Computed values

Within PBEsol+DMFT, IrCo5 (P-62m) is found to have a linear specific heat coefficient γ of 68.22 mJ/(mol K²).
Within PBEsol+DMFT, LiCo2Ge (Fm-3m) is found to have a linear specific heat coefficient γ of 5.512 mJ/(mol K²).
Within PBEsol+DMFT, B11 TiAu (under uniaxial strain of +0.8% in the [001] direction) is found to have a linear specific heat coefficient γ of 2.922 mJ/(mol K²).
YRh4Ag (F-43m) was studied in r2SCAN, where its ΔE_hull equals 81 meV per atom, its cohesion energy equals 5.11 eV per atom, its electronic DOS g(EF) equals 1.09 per eV per atom, its unrenormalised electronic heat capacity coefficient equals 15.36 mJ/(mol K²) and its density ρ equals 10.1 g/cc.
Mo–Cu–Zr amorphous alloy (58 at.% Mo, 23 at.% Cu and 19 at.% Zr) was studied in r2SCAN (remark: a learned potential made the glass), where its vibrational entropy at 300 K equals 4.20 k_B per atom and its ZPE equals 29.5 meV per atom.
Li2FeSiO4 (P21/c) was studied in r2SCAN+U, where its heat capacity Cv at 50 K equals 13.6 J/(mol K), its heat capacity Cv at 100 K equals 44.0 J/(mol K), its heat capacity Cv at 200 K equals 100.8 J/(mol K), its heat capacity Cv at 298 K equals 136.0 J/(mol K), its heat capacity Cv at 600 K equals 177.6 J/(mol K) and its heat capacity Cv at 1000 K equals 191.2 J/(mol K).
VIr2Zn (P4/mmm) was studied in r2SCAN, where its ΔE_hull equals 14 meV per atom, its cohesion energy equals 5.57 eV per atom, its electronic DOS g(EF) equals 0.54 per eV per atom, its unrenormalised electronic heat capacity coefficient equals 5.08 mJ/(mol K²), its density ρ equals 15.17 g/cc and its ΔEf with SOC equals -0.456 eV per atom.
Dy5SnSe4 (I4/m) was studied in r2SCAN+rVV10, quasi-harmonic to first order, at constant pressure, with the electrons' part, if any, where its Cp(300 K) from r2SCAN equals 248 J/(mol K).